Calculated properties

DFT (PBEsol) predicts that the point defect Cd_Cu in Sr2CuO2At [R-3m, rhombohedral] (1 in 4) has a net spin magnetization integrated over the cell of 0.924 μB and a largest single-site spin moment (m_max) of 0.144 μB.
DD-RSH-CAM predicts that the point defect O_F (7-fold site) in SrAg6F8 [R-3, rhombohedral] (1 in 24) has a net spin magnetization integrated over the cell of 1 μB and a largest single-site spin moment (m_max) of 0.618 μB.